compound	symmetry	functional	remark	mixing energy relative to SrAu2Zn2 and SrNi2Zn2 in the I4/mmm structure [meV/atom]
Zn4AuNi3Sr2	Amm2, No. 38	AM05	doubtful	-2.761